DFT results

With r2SCAN, we obtain for monoclinic SrBiO2F (P21/m) a S_vib at 50 K of 17.0 J/(mol K), a S_vib at 100 K of 48.5 J/(mol K), a S_vib at 200 K of 103.0 J/(mol K), a S_vib at 298 K of 143.5 J/(mol K), a S_vib at 600 K of 224.0 J/(mol K) and a S_vib at 1000 K of 286.0 J/(mol K).
Calculations on orthorhombic HoCuS2 (Pnma) with r2SCAN yield a S_vib at 50 K of 18.0 J/(mol K), a S_vib at 100 K of 50.0 J/(mol K), a S_vib at 200 K of 101.6 J/(mol K), a S_vib at 298 K of 137.2 J/(mol K), a S_vib at 600 K of 204.0 J/(mol K) and a S_vib at 1000 K of 254.4 J/(mol K).